DFT results

According to r²SCAN+rVV10, BiInS₃ (space group Pnma) has an average Bi vibrational frequency ω_av of 75 cm⁻¹, an average In vibrational frequency ω_av of 117 cm⁻¹ and an average S vibrational frequency ω_av of 229 cm⁻¹. According to r²SCAN+rVV10, MoTe2 (space group P21/m) has an average Mo vibrational frequency ω_av of 197 cm⁻¹ and an average Te vibrational frequency ω_av of 125 cm⁻¹. At the r2SCAN level, Li4Ga3Si3O12Cl (space group P-43n) shows an average Li vibrational frequency ω_av of 350 cm⁻¹, an average Ga vibrational frequency ω_av of 255 cm⁻¹, an average Si vibrational frequency ω_av of 594 cm⁻¹, an average O vibrational frequency ω_av of 516 cm⁻¹ and an average Cl vibrational frequency ω_av of 116 cm⁻¹. At the r2SCAN level, Mg₂ScCr₃S₈ (space group R3̄m) shows an average Mg vibrational frequency ω_av of 261 cm⁻¹, an average Sc vibrational frequency ω_av of 214 cm⁻¹, an average Cr vibrational frequency ω_av of 227 cm⁻¹ and an average S vibrational frequency ω_av of 259 cm⁻¹. According to r2SCAN, Sr₃VO₆ (space group Cmc2₁) has an average Sr vibrational frequency ω_av of 133 cm⁻¹, an average V vibrational frequency ω_av of 419 cm⁻¹ and an average O vibrational frequency ω_av of 377 cm⁻¹. According to r²SCAN+U, C₈H₈N₂Na₂O₁₄U (space group P1̄) has an average Na vibrational frequency ω_av of 174 cm⁻¹, an average U vibrational frequency ω_av of 143 cm⁻¹, an average C vibrational frequency ω_av of 940 cm⁻¹, an average O vibrational frequency ω_av of 446 cm⁻¹, an average N vibrational frequency ω_av of 755 cm⁻¹ and an average H vibrational frequency ω_av of 1686 cm⁻¹. According to r2SCAN, Ag₂Cr₃SbS₈ (space group R3̄m) has an average Ag vibrational frequency ω_av of 89 cm⁻¹, an average Cr vibrational frequency ω_av of 229 cm⁻¹, an average Sb vibrational frequency ω_av of 144 cm⁻¹ and an average S vibrational frequency ω_av of 264 cm⁻¹. According to r²SCAN+U, BaCaFe₄O₇ (space group Cc) has an average Ba vibrational frequency ω_av of 83 cm⁻¹, an average Ca vibrational frequency ω_av of 221 cm⁻¹, an average Fe vibrational frequency ω_av of 228 cm⁻¹ and an average O vibrational frequency ω_av of 393 cm⁻¹. According to r²SCAN+U, BaCrP₂O₇ (space group P1̄) has an average Ba vibrational frequency ω_av of 96 cm⁻¹, an average Cr vibrational frequency ω_av of 228 cm⁻¹, an average P vibrational frequency ω_av of 637 cm⁻¹ and an average O vibrational frequency ω_av of 511 cm⁻¹. At the r²SCAN+rVV10 level, Ga₂AlSb₃ (space group I4̄m2) shows an average Ga vibrational frequency ω_av of 164 cm⁻¹, an average Al vibrational frequency ω_av of 284 cm⁻¹ and an average Sb vibrational frequency ω_av of 126 cm⁻¹. According to r²SCAN+rVV10, Pb₂HgO₂I₂ (space group C2/m) has an average Pb vibrational frequency ω_av of 73 cm⁻¹, an average Hg vibrational frequency ω_av of 85 cm⁻¹, an average O vibrational frequency ω_av of 350 cm⁻¹ and an average I vibrational frequency ω_av of 71 cm⁻¹. At the r2SCAN level, barium hydroxychloride (Ba(OH)Cl) (space group Pnma) shows an average Ba vibrational frequency ω_av of 89 cm⁻¹, an average O vibrational frequency ω_av of 305 cm⁻¹, an average H vibrational frequency ω_av of 1623 cm⁻¹ and an average Cl vibrational frequency ω_av of 139 cm⁻¹.